First-principles data

tetragonal Sc-Mg-Hf compound Sc2MgHf (space group P4/mmm, no. 123) by DFT (r2SCAN) -> unit-cell volume 93.68 Å³, number of formula units Z 1
rhombohedral arsenic trichloride (space group R-3, no. 148) by MACE-MPA-0+D3(BJ) (machine-learned potential) -> volume of the conventional unit cell (hexagonal axes) 793.6 Å³, number of formula units Z 6
tetragonal Mn-Fe-Al compound MnFeAl (space group P4/nmm, no. 129) by DFT (r2SCAN) -> unit cell volume (Z = 2) 80.34 Å³
hexagonal gadolinium silver germanide GdAgGe (space group P-62m, no. 189) by DFT (r2SCAN) -> unit cell volume 189.9 Å³, number of atoms in the cell 9
tetragonal spinel Cu2GeO4 by DFT (r2SCAN) -> unit cell volume (28 atoms) 302.7 Å³
orthorhombic gallium aluminum phosphide GaAl3P4 (space group Amm2, no. 38) by DFT-PBEsol -> unit-cell volume 326.2 Å³, number of formula units Z 2
orthorhombic Mo-Pt-Co compound Mo2PtCo5 (space group Amm2, no. 38) by DFT (r2SCAN) -> volume of the conventional unit cell (Z = 2) 194.9 Å³
monoclinic zirconium tantalum carbide Zr4Ta2C5 (space group C2/m, no. 12) by DFT (r2SCAN) -> volume of the conventional unit cell 295.9 Å³, number of atoms in the cell 22